DFT results

Compound; Symmetry; System; experimental value; Theory; Remark; Result
Ge3Si; R3m; In substituting for Ge (site 4 of 12), 1 in 36; -; hybrid DFT (HSE06); doubtful; theoretical maximum bandgap in the neighbourhood of the Fermi energy 0.811 eV
rhombohedral MgCd2Zn4Te7; R3m; -; -; DFT (PBEsol); -; "theoretical maximum bandgap in the neighbourhood of the Fermi energy 0.838 eV; theoretical HOMO-LUMO energy gap ΔE_HL 0.838 eV"
α-silver gallium oxide; -; Au_Ga center, substituted fraction x = 1/7; undoped AgGaO2 (α, delafossite, R-3m): band gap 2.38 eV; DFT (PBEsol); doubtful; theoretical maximum bandgap in the neighbourhood of the Fermi energy 0.326 eV
Ta2O5; Pmmn; Y substituting for Ta, 25% Y; undoped Ta2O5 (phase not stated): band gap 4.2 eV (300 K); HISS; -; "theoretical maximum bandgap in the neighbourhood of the Fermi energy 3.772 eV; theoretical HOMO-LUMO energy gap ΔE_HL 3.772 eV"
LiAlMo2O8; P-1; V substituting for Mo (site 1 of 2), 1 in 8; -; r²SCAN0; doubtful; theoretical maximum bandgap in the neighbourhood of the Fermi energy 3.807 eV
tetragonal Mg2NF; I41/amd; -; -; hybrid DFT (HSE06); -; "theoretical maximum bandgap in the neighbourhood of the Fermi energy 3.619 eV; theoretical HOMO-LUMO energy gap ΔE_HL 3.619 eV"
monoclinic AgFeZr2F11; C2/m; Hf_Zr center, substituted fraction x = 1/4; -; DFT (PBEsol); -; "theoretical maximum bandgap in the neighbourhood of the Fermi energy 1.803 eV; theoretical HOMO-LUMO energy gap ΔE_HL 0.187 eV"
orthorhombic potassium niobate; Amm2; S_O center (5-fold site), x_S = 8.33%; -; LC-ωPBE; doubtful: the cells may differ in a second way, such as a distortion that only some of them made, so their differences needn't come from the stated change; "theoretical maximum bandgap in the neighbourhood of the Fermi energy 8.525 eV; theoretical HOMO-LUMO energy gap ΔE_HL 8.525 eV"